Calculated properties

Task: estimate the r2SCAN+rVV10 result for Hf₂SeS₅ (space group #6).
Answer: net moment per formula unit 0.00 μB

Task: estimate the r²SCAN result for Na₈Pd₉Pb₃ (space group #35).
Answer: net magnetic moment 0.00 μB per formula unit

Task: estimate the rev-vdW-DF2 result for Sc₄Co₆InGa (space group #164) (remark: doubtful; another spin order may be lower).
Answer: M_tot 1.06 μB per formula unit

Q: What does HSE06 give for Zr₂TiCu₃ (space group #123) (remark: another spin order may be lower)?
A: The M_tot is 3.04 μB per formula unit.